Calculated properties

r2SCAN predicts that the (105) facet of FeMn<sub>2</sub>S<sub>3</sub> (space group #119) (remark: may be polar) has a γ<sub>surf</sub> of 0.8 J/m^2.

r2SCAN with HSE06 band edges predicts that a Ge<sub>Hg</sub> center in Hg<sub>2</sub>Ge<sub>2</sub>AsP<sub>3</sub> (space group #5) (under the most favorable growth conditions for the defect) has a formation energy E<sub>f</sub> of the defect with charge +2 for a Fermi level at the top of the valence band of 0.07 eV, a formation energy E<sub>f</sub> of the defect with charge +1 for a Fermi level at the top of the valence band of 0.55 eV and a formation energy E<sub>f</sub> of the defect with charge 0 for a Fermi level at the top of the valence band of 1.04 eV.

r2SCAN predicts that Ru<sub>6</sub>HfSc<sub>5</sub> (space group #71) has an Im ε<sub>inter</sub> at ħω = 0.5 eV of 28, an Im ε<sub>inter</sub> at ħω = 0.75 eV of 12, an Im ε<sub>inter</sub> at ħω = 1 eV of 4.4, an Im ε<sub>inter</sub> at ħω = 1.25 eV of 2.7, an Im ε<sub>inter</sub> at ħω = 1.5 eV of 5.4 and an Im ε<sub>inter</sub> at ħω = 2 eV of 9.5.

PET-MAD-S 1.6 (machine-learned potential) predicts that Sr2N2F (space group C2/c) has a frequency of the lowest Γ-point optical mode (negative values denote imaginary frequencies) of 104.0 cm^-1.